Q: What does r²SCAN give for B6Pu (Pm-3m)?
A: The mean linear thermal expansion at 300 K is 5.1 ppm/K, the mean linear thermal expansion from 300 to 1000 K is 7.1 ppm/K, the fully quasi harmonic thermal expansion at 300 K is 5.2 ppm/K, the electrons part of thermal expansion is 0.1 ppm/K, the mean Gruneisen parameter at 300 K is 1.11 and the thermal pressure at 300 K is 2.5 MPa/K.

Q: What does DFT-LDA give for Al2CS (I-42d)?
A: The volume is 14.8 Å³ per atom.

Task: estimate the r2SCAN0 result for Al4O7Sr (C2/c) (remark: without LO-TO splitting).
Answer: highest zone-center phonon 987 cm⁻¹

Task: estimate the r2SCAN+rVV10 shifted to the HSE06 gap result for C14H13ClO4 (P-1).
Answer: refractive index at long wavelengths 1.73, electronic permittivity 3.01, refractive index at 589 nm 1.77, birefringence at long wavelengths 0.254, birefringence at 589 nm 0.289 and Abbe number 24

Q: What does GGA-PBEsol give for Bi4SeTe5 (C2/m)?
A: The lattice constant a is 19.03 Å, the lattice constant b is 4.338 Å, the lattice constant c is 8.512 Å, the density is 7.571 g/cm³, the mean distance to the nearest neighbour is 2.957 Å and the β of the conventional cell is 104.2 °.

Q: What does r²SCAN give for Ag5BiS5 (C2/m)?
A: The states at the Fermi level per eV per atom of its element (Ag 4d) is 0.20, the states at the Fermi level per eV per atom of its element (Bi 6s) is 0.084, the states at the Fermi level per eV per atom of its element (Bi 6p) is 0.070 and the states at the Fermi level per eV per atom of its element (S 3p) is 0.54.

Task: estimate the r2SCAN+rVV10 result for Ba3P4Sn2 (P21/c).
Answer: elastic constant (C11) 74.9 GPa, elastic constant (C12) 21.8 GPa, elastic constant (C13) 31.4 GPa, elastic constant (C22) 76.6 GPa, elastic constant (C23) 32.2 GPa and elastic constant (C33) 64.8 GPa

Q: What does r2SCAN+rVV10 give for C6H18AsO6P3S6 (P-1)?
A: The field gradient Vzz (As) is -9.87 ×10²¹ V/m², the field gradient's asymmetry (As) is 0.16, the quadrupole coupling size (As) is 74.2 MHz and the highest NQR line (As) is 37.3 MHz.

Experimentally, TeZn (F-43m) has a thermal conductivity of 0.18 W/(cm K), or 18 W/(m K) (300 K, lattice part).
Q: What does r²SCAN give for TeZn (R3m)?
A: The mean lattice thermal conductivity at 300 K is 15.06 W/(m K), the lattice thermal conductivity across the c axis at 300 K is 15.51 W/(m K) and the mean lattice thermal conductivity at 300 K with a single isotope of each element is 15.60 W/(m K).

Task: estimate the HSE result for GeK6NaO8V (P-1).
Answer: computed band gap 4.77 eV

Q: What does r2SCAN+rVV10 give for the 119Sn Mössbauer effect in As2PbSn2 (R-3m)?
A: The isomer shift against CaSnO3 or SnO2 (Sn) is 2.60 mm/s, the quadrupole splitting (Sn) is 0.41 mm/s, the field gradient Vzz (Sn) is -4.97 ×10²¹ V/m² and the field gradient's asymmetry (Sn) is 0.00.

Q: What does r²SCAN give for AsBiGa2 (I-42d) (on the lattice of Al2AsBi)?
A: The lowest optical phonon at the zone centre (negative if imaginary) is 50.19 cm⁻¹.

Q: What does r2SCAN+rVV10 give for C14H12F2MgO6 (P21/c)?
A: The electrons per atom (filled shells, F 2p) is 5.3 and the band centre from the valence band top (filled shells, F 2p) is -5.46 eV.

Q: What does r2SCAN+rVV10 give for the Sr3Sn2O7 (100) (Cmcm)/Ge (100) (Fd-3m) interface?
A: The work of separation is 0.971 J/m², the shortest distance across is 2.01 Å and the interface dipole is -3.59 eV.

Task: estimate the r2SCAN+rVV10 result for C28H28CuN14 (P-1).
Answer: effective density of valence states at 300 K 5.5e+20 per cm³, distance to the next valence band of its spin 0.03 eV and distance to the valence top of the other spin 0.06 eV

Q: What does r2SCAN+rVV10 with HSE06 band edges give for the point defect Mg_As in monoclinic As2Se3 (P21/c) (site 4e at 0.37 0.2 0.76, in the growth that favours it most) (remark: further charges may be stable)?
A: The formation energy with Fermi level in mid gap is 1.08 eV.

Q: What does MACE-MPA-0 (machine-learned potential) give for Cr2Ni5Pt (I4/mmm)?
A: The transverse speed of sound in a polycrystal is 3.262 km/s and the elastic Debye temperature is 470.9 K.

Q: What does r²SCAN give for HfIr2Si2 (I4/mmm)?
A: The computed band gap with spin-orbit coupling is 0.00 eV.

Task: estimate the r2SCAN+rVV10 result for KAgScCl5 (C2/c).
Answer: electrons per atom (filled shells, K 3p) 6.0, band centre from the valence band top (filled shells, K 3p) -12.17 eV, electrons per atom (filled shells, Ag 4d) 9.9, band centre from the valence band top (filled shells, Ag 4d) -1.58 eV, electrons per atom (filled shells, Sc 3d) 1.5 and electrons per atom (filled shells, Cl 3p) 5.6

Task: estimate the r2SCAN with HSE06 band edges result for the point defect V_O in clinobarylite (BaBe2O7Si2) (site 4b at 0.13 0.73 0.86, in the growth that favours it most) (remark: further charges may be stable).
Answer: formation energy with Fermi level in mid gap 1.40 eV

Q: What does r²SCAN give for FeHf2ZrN5 (Pbam)?
A: The magnetic moment is 0.00 μB per atom.

Task: estimate the r²SCAN result for CsF6LiRh (P312).
Answer: mean Bader charge (Cs) 0.96 e, mean Bader charge (Li) 0.92 e, mean Bader charge (Rh) 2.01 e and mean Bader charge (F) -0.65 e

Experiment gives Tl2Ba2CaCu2O8 (I4/mmm) a = 3.856, c = 29.34 Å (Tl-2212, tetragonal I4/mmm, single crystal, X-ray diffraction).
Q: What does r2SCAN+D3 give for Tl2Ba2CaCu2O8 (I4/mmm)?
A: The lattice constant a is 3.830 Å and the lattice constant c is 29.825 Å.

Task: estimate the HSE result for C5H11N13O7 (P-1).
Answer: computed band gap 3.53 eV

Q: What does r²SCAN give for GaNiPd6 (Cmmm) (remark: metallic, and in good metals electrons carry most of the heat)?
A: The bulk over shear modulus is 3.49, the longitudinal sound speed is 4.60 km/s, the transverse sound speed is 2.10 km/s, the mean sound speed is 2.36 km/s, the Debye temperature is 289 K and the minimum lattice thermal conductivity is 0.82 W/(m K).

Task: estimate the r²SCAN result for AlGaN2 (Pmc21).
Answer: electrons per atom (filled shells, Ga 4s) 0.7, band centre from the valence band top (filled shells, Ga 4s) -6.94 eV, electrons per atom (filled shells, Ga 4p) 0.9, band centre from the valence band top (filled shells, Ga 4p) -2.92 eV, electrons per atom (filled shells, Al 3p) 0.8 and band centre from the valence band top (filled shells, Al 3p) -3.06 eV

Task: estimate the r2SCAN+DMFT at 600 K, paramagnetic result for Al3MoO6 (R3) (double counting: following, bands: r2scan, kelvin: 600).
Answer: paramagnet's largest lasting local moment along one axis by DMFT 2.80 μB and largest instantaneous local moment along one axis by DMFT 2.97 μB

Q: What does r²SCAN give for As4Ir3La2Pd (P-4m2)?
A: The density is 11 g/cm³.

Task: estimate the r²SCAN result for FeGeOS (Pca21) (remark: without LO-TO splitting).
Answer: highest zone-center phonon 593 cm⁻¹

Task: estimate the r²SCAN result for the (131) surface of Ho2Ni2Cd3 (Cmmm) (no spin).
Answer: work function 3.61 eV

Q: What does r2SCAN+U give for Mg3VO4 (Cmmm)?
A: The vibrational free energy (50 K) is 72 meV/atom, the vibrational free energy (100 K) is 71 meV/atom, the vibrational free energy (200 K) is 67 meV/atom, the vibrational free energy (298 K) is 55 meV/atom, the vibrational free energy (600 K) is -15 meV/atom and the vibrational free energy (1000 K) is -163 meV/atom.

Q: What does r2SCAN+rVV10 with HSE06 band edges give for a KTbS2 (10-14) (R-3m)/GaAs (110) (F-43m) stack (remark: 4f levels left out)?
A: The valence offset (film less substrate) is -1.50 eV and the conduction offset (film less substrate) is 0.337 eV.